Calculated properties

Compound & Functional & Remark & Result \\
\hline
4H-SiC with an a-Ti0.8Ga0.2O1.63N0.18 overlayer & r2SCAN with hybrid band edges & a learned potential made the glass & hole tunneling barrier 1.616 eV \\
crystalline HfWC2 on amorphous Al2O3 with 2 O/nm² between them & r2SCAN with HSE06 band edges & a learned potential made the glass; doubtful & Schottky barrier height for holes 3.444 eV \\
W3Ni in contact with a-SiO2 & r2SCAN with HSE06 band edges & a learned potential made the glass; doubtful & Schottky barrier height for holes 4.994 eV \\
amorphous Si0.8Sc0.2O1.9 on GaN & r2SCAN with hybrid band edges & a learned potential made the glass & hole tunneling barrier 1.743 eV \\
Sc(0001)/1L-BiOCl junction & r2SCAN+rVV10 with HSE06 band edges & the sheet didn't stay whole; this method failed a lab check: a barrier's change between two contacts, against spectra & Schottky barrier height for holes 3.35 eV \\
largely disordered Ni3Lu on amorphous Al2O3 with 7 O/nm² between them & r2SCAN with HSE06 band edges & a learned potential made the glass; doubtful & Schottky barrier height for holes 4.381 eV \\
largely disordered MgRu in contact with a-Al2O3, with 4.5 O/nm² at the interface & r2SCAN with HSE06 band edges & a learned potential made the glass; doubtful & Schottky barrier height for holes 4.811 eV \\
largely disordered Al3Ru in contact with a-Al2O3, with 2 O/nm² at the interface & r2SCAN with HSE06 band edges & a learned potential made the glass; doubtful & Schottky barrier height for holes 4.602 eV \\
crystalline ScTaN2 on amorphous ZrO2 & r2SCAN with HSE06 band edges & a learned potential made the glass; doubtful & Schottky barrier height for holes 4.381 eV \\
crystalline Mo3ZrC4 in contact with a-Al2O3 & r2SCAN with HSE06 band edges & a learned potential made the glass; doubtful & Schottky barrier height for holes 4.481 eV \\
largely disordered Ca3Nb on amorphous Al2O3 with 4.5 O/nm² between them & r2SCAN with HSE06 band edges & a learned potential made the glass; doubtful & Schottky barrier height for holes 5.316 eV \\
monolayer BiOCl on TiC(100) & r2SCAN+rVV10 with HSE06 band edges & this method failed a lab check: a barrier's change between two contacts, against spectra & Schottky barrier height for holes 3.624 eV \\
LaPt in contact with a-HfO2 & r2SCAN with HSE06 band edges & a learned potential made the glass; doubtful & Schottky barrier height for holes 4.499 eV \\
crystalline Zr3ScC4 in contact with a-Al2O3, with 2 O/nm² at the interface & r2SCAN with HSE06 band edges & a learned potential made the glass; doubtful & Schottky barrier height for holes 4.818 eV \\
NbNi in contact with a-HfSiO4 & r2SCAN with HSE06 band edges & a learned potential made the glass; doubtful & Schottky barrier height for holes 4.324 eV \\
In3Au in contact with a-HfO2 & r2SCAN with HSE06 band edges & a learned potential made the glass; doubtful & Schottky barrier height for holes 3.88 eV \\